At the r2SCAN with HSE06 band edges level, a Cl(O) center in Ca2HfO4 (#55) (site 4g at 0.23 0.04 0, in the growth that favours it most) (remark: further charges may be stable) shows an E_form (EF at midgap) of 0.14 eV.

At the r2SCAN+rVV10 level, Pr3NbO4Br6 (#176) shows a volume of 22.1 Å³/atom.

According to HSE06, Pt2AuIn (#139) has a theoretical band gap Eg of 0.00 eV.

According to r2SCAN+rVV10 with HSE06 band edges, Se on Cd's site in Cd4Te3Se (R3m) (site 3a at 0 0 0.74) (remark: further charges may be stable) has a charge-state transition level (+/0) referenced to the VBM of 0.16 eV and a charge-state transition level (+/0) under the CBM of 1.03 eV.

According to r²SCAN, Cu2CoSnSe4 (I-42m) has an average spin moment per Co atom including induced moments of 2.89 Bohr magnetons.

According to r²SCAN, Hg2(HF2)F4 (#12) has a C_abs/V of a small sphere in water (400–700 nm) of 7.8 μm²/μm³ and a C_abs/V of a small sphere in water (700–1350 nm) of 23 μm²/μm³.

According to MACE-MPA-0 (machine-learned potential), IrInS (#31) (remark: doubtful: it relaxed to a cell whose proportions differ from the given one's by over 8%; without LO-TO splitting) has a highest Γ-point phonon frequency of 316 1/cm.

At the r²SCAN level, CaMgAu2Zn2 (#164) shows a reflection dip wavelength λ_dip of 450 nm and a reflectivity at the dip of 39 %.

According to BEEF-vdW, a neutral B(i) center in Zr3Pt4Si4 (#71) (33-atom cell) has an electronic DOS in a window of about ±0.4 eV centered on the Fermi energy of 0.371 states/eV per atom.

According to r²SCAN, YAl3O6 (#15) (at 600 K) has a frequency at 50% cumulative lattice thermal conductivity of 87 1/cm and a frequency at 90% cumulative lattice thermal conductivity of 383 1/cm.

According to r²SCAN, Pd9CuSn2 (P4/mmm) has an average Pd Bader charge of -0.23 e, an average Cu Bader charge of 0.30 e and an average Sn Bader charge of 0.89 e.

At the r2SCAN+rVV10 level, YAgUS4 (#74) shows a U-site μ_spin magnitude (incl. SOC) of 1.78 Bohr magnetons and a total spin magnetic moment with spin-orbit coupling of 1.90 μB per formula unit.

According to PBEsol + SOC, BaCuSn2 (#63) has a λ of 0.48, a relative contribution of the three lowest phonon branches to λ of 41 %, a superconducting Tc of 0.48 K, a Tc (anisotropic) of 0.60 K, a critical temperature Tc estimated with McMillan's equation of 0.56 K and a critical temperature Tc estimated with the Allen–Dynes equation of 0.57 K.

According to r2SCAN with HSE06 band edges, a calcium/aluminum phosphide (110) stack (remark: this method failed a lab check: a barrier's change between two contacts on one III–V crystal; this method failed a lab check: a barrier's change between two nitrides or other such compounds on Si or Ge) has an n-type Schottky barrier height of 0.468 eV and a p-type Schottky barrier height of 1.79 eV.

According to r²SCAN, Ca2[B3O3(OH)6](OH)·3H2O (#2) has a valence-band separation Ev1 − Ev2 of 0.00 eV.

At the r2SCAN+rVV10 with HSE06 band edges level, rhombohedral barium titanate (11-20) deposited on rhombohedral NaInS2(10-14) shows an Ev(film) - Ev(substrate) of -1.68 eV and an Ec(film) - Ec(substrate) of -0.820 eV.

At the r²SCAN level, the (001) face of Mg3WN4 (#31) (terminated by 3 N, with Mg3W beneath and, on the other side, N-terminated, with Mg3W beneath) shows a γ_avg of 1.81 J m-2 and a half the trace of the mean surface stress tensor (tensile positive) of -1.1 N/m.

According to r2SCAN+rVV10 and r2SCAN, CuMgInTe3 (#8) has a Fröhlich coupling constant α for electrons of 0.212, an electron polaron binding energy Ep of 5.0 meV, a m*_pol (electron) of 0.12 mₑ, a Frohlich coupling strength for holes of 0.444, a stabilisation energy of the hole polaron of 11 meV and an average energy of the polar longitudinal-optic modes of 24 meV.

At the r2SCAN with HSE06 band edges level, a Si(Ga) center in ZnGaAsS (#160) shows a charge-state transition level (+/0) referenced to the VBM of 1.90 eV and a charge-state transition level (+/0) under the CBM of 0.02 eV.

According to rVV10, C6H3Cl3 (#15) (at 3 GPa) has a volume of 12.2 Å³/atom.

At the r2SCAN with HSE06 band edges level, Zn vacancy in ZnSnF6 (R-3) shows a charge-state transition level (−/2−) referenced to the VBM of 2.97 eV and a charge-state transition level (−/2−) under the CBM of 3.38 eV.

According to PET-OMAD-S (machine-learned potential), Nb2CSi (#194) has a G_VRH of 104.5 GPa, a VRH-averaged elastic modulus E of 266.6 GPa, an elastic constant C11 of 286.6 GPa, an elastic constant C12 of 126.2 GPa, an elastic constant C13 of 163.9 GPa and an elastic constant C33 of 310.9 GPa.

According to r2SCAN+rVV10, C12H12Cl3FN4O3S (#1) has a volume of 11.1 Å³/atom.

According to r²SCAN, Gd2Cu(SeO3)4 (#14) has a magnetisation μ0M of 0.54 T.

At the r²SCAN level, Mg4Ag4Ga3 (#12) shows an interband part of Im ε(ω) at a photon energy of 3 eV of 9.6 and an interband part of Im ε(ω) at a photon energy of 5 eV of 2.6.

At the r2SCANh level, BaZrSb2O6 (#164) shows an E_f of -2.33 eV/atom.

According to r2SCAN+rVV10, Tl3TiBr7 (#8) has a theoretical band gap Eg of 1.27 eV.

At the r2SCAN + SOC level, free carriers (electrons) in BaCa2BiAs (#99) shows a maximum PF/τ at room temperature with a Seebeck coefficient of at least 100 μV/K in magnitude of 4.6 ×10¹⁰ W/(m K² s) and a maximum PF/τ at 600 K with a Seebeck coefficient of at least 100 μV/K in magnitude of 23 ×10¹⁰ W/(m K² s).

According to an estimate of Ce³⁺'s light (r2SCAN+U ΔSCF and a learned potential's force constants, scaled to measurement), Cs7Ca2H11 (C2/m) has an estimated Ce³⁺ 5d–4f photoluminescence (PL) energy of 1.79 eV.

According to r2SCAN+rVV10, fcc gold(111) deposited on hexagonal vanadium aluminum carbide (0001) has a work of separation W_sep of 4.44 J m-2, a shortest film–substrate distance of 2.75 Å and a contact potential Vc of 0.39 eV.

According to r²SCAN, Pd5Ge2 (#15) has a Pd 4d orbital occupancy per atom of 9.3, a normalized first moment of the occupied Pd 4d projected density of states about EF of -3.07 eV, a Ge 4s orbital occupancy per atom of 1.4, a normalized first moment of the occupied Ge 4s projected density of states about EF of -9.47 eV, a Ge 4p orbital occupancy per atom of 2.7 and a normalized first moment of the occupied Ge 4p projected density of states about EF of -4.31 eV.

At the r²SCAN level, As substituting for N (site 2 of 4) in AlB3N4 (R3m) (6.25% As) shows a theoretical widest band gap in the vicinity of the Fermi level of 2.037 eV and a theoretical HOMO-LUMO energy gap ΔEHL of 2.037 eV.